DFT results

CrNb3S6 in P6322, (0001) surface, ending in half a plane of Cr over 3 S
functional: r²SCAN
half the trace of the surface stress tensor (tensile positive): -0.5 N/m

tetragonal Mg2TiRh5B2(100) slab in P4/mbm, #127, Rh-terminated, with Mg beneath
functional: r²SCAN
half the trace of the surface stress tensor (tensile positive): -0.8 N/m

monoclinic AuGeP(100) slab in C2, #5, P-terminated, with Ge beneath
functional: r²SCAN
half the trace of the surface stress tensor (tensile positive): 0.0 N/m

tetragonal Hf4TiN5(100) slab in I4/m, #87, terminated by a half-occupied layer of TiN, with HfN beneath
functional: r²SCAN
half the trace of the surface stress tensor (tensile positive): 1.8 N/m

LaZn2Al2 in I4/mmm, (101) surface, ending in half a plane of La over Al
functional: r²SCAN
half the trace of the surface stress tensor (tensile positive): 0.9 N/m

UCu2Ge2 in I4/mmm, (101) surface, ending in half a plane of U over Cu
functional: r²SCAN
half the trace of the surface stress tensor (tensile positive): 0.9 N/m

BaCu2Ga in R-3m, (10-11) surface, ending in half a plane of Ga over Cu
functional: r²SCAN
half the trace of the surface stress tensor (tensile positive): 0.4 N/m

tetragonal KNbF6 (potassium hexafluoroniobate) in P42/mcm, #132, (102) facet, F-terminated, with F and F beneath
functional: r²SCAN
half the trace of the surface stress tensor (tensile positive): 0.2 N/m

La2Ti2O7 in Cmc21, (010) surface, ending in O over LaO
functional: r²SCAN
half the trace of the surface stress tensor (tensile positive): 1.2 N/m

orthorhombic NpI3 (neptunium triiodide) in Cmcm, #63, (041) facet, I-terminated, with I, I, Np and I beneath
functional: r2SCAN+rVV10
half the trace of the surface stress tensor (tensile positive): 0.2 N/m

CsCl-type LaZn in Pm-3m, (111) surface, ending in half a plane of Zn over La
functional: r²SCAN
half the trace of the surface stress tensor (tensile positive): 1.1 N/m

Co3SnB in Pm-3m, (110) surface, ending in half a plane of Co over CoSnB
functional: r²SCAN
half the trace of the surface stress tensor (tensile positive): 2.0 N/m

NiAuIn2 in P-3m1, (10-11) surface, ending in half a plane of Ni over In
functional: r²SCAN
half the trace of the surface stress tensor (tensile positive): 0.3 N/m

half-Heusler YNiBi in F-43m, (110) surface, ending in YNiBi over YNiBi
functional: r²SCAN
half the trace of the surface stress tensor (tensile positive): 1.1 N/m

Ba3Co(CN)3 in P63/m, (10-10) surface, ending in N over Ba
functional: r²SCAN
half the trace of the surface stress tensor (tensile positive): 0.5 N/m

orthorhombic K2SrIn7(010) slab in Cmcm, #63, K2Sr-terminated, with 2 In beneath
functional: r²SCAN
half the trace of the surface stress tensor (tensile positive): 0.4 N/m

cubic Cs2IrCl6 (cesium hexachloroiridate(IV)) in Fm-3m, #225, (110) facet, terminated by 2 Cl, with Cs2IrCl2 beneath
functional: r2SCAN+rVV10
half the trace of the surface stress tensor (tensile positive): 0.1 N/m

hexagonal GeNb3O6(0001) slab in P63/mcm, #193, terminated by a half-occupied layer of Ge, with 3 O beneath
functional: r²SCAN
half the trace of the surface stress tensor (tensile positive): 0.1 N/m

β-strontium hafnium sulfide(100) slab, terminated by 2 S, with Sr beneath
functional: r²SCAN
half the trace of the surface stress tensor (tensile positive): 0.6 N/m

orthorhombic HoNiGe2(010) slab in Cmcm, #63, Ge-terminated, with Ho beneath
functional: r²SCAN
half the trace of the surface stress tensor (tensile positive): 1.0 N/m

tetragonal NdScSb(103) slab in I4/mmm, #139, terminated by a half-occupied layer of Sc, with Sb beneath
functional: r2SCAN+rVV10
half the trace of the surface stress tensor (tensile positive): 1.2 N/m

orthorhombic NbAu(110) slab in Cmme, #67, NbAu-terminated, with NbAu beneath
functional: r²SCAN
half the trace of the surface stress tensor (tensile positive): 2.4 N/m

rhombohedral RhTe6Br3(11-20) slab in R-3c, #167, Br-terminated, with Te2Br2 beneath
functional: r2SCAN+rVV10
half the trace of the surface stress tensor (tensile positive): 0.0 N/m

W6Fe7 μ phase(01-12) slab, terminated by a half-occupied layer of Fe, with W, Fe and W2Fe2 beneath
functional: r²SCAN
half the trace of the surface stress tensor (tensile positive): 2.8 N/m